With r²SCAN+D3(BJ), we obtain for monoclinic SiBr3 (disilicon hexabromide) in C2/m a unit cell volume (Z = 4) of 536.6 Å³.
Calculations on monoclinic Ge2Te5 in C2/m with PET-MAD-S 1.6 (machine-learned potential) yield a unit-cell volume of 469.4 Å³, a number of formula units Z of 2 and a volume per atom of 33.53 Å³.
Calculations on Fr2Np2O7 in C2/m with r²SCAN+U yield a conventional cell volume (Z = 2) of 442.4 Å³.
With DFT-r2SCAN, we obtain for cubic TlCl (thallium monochloride) in Fm-3m a unit cell volume (8 atoms) of 266.6 Å³.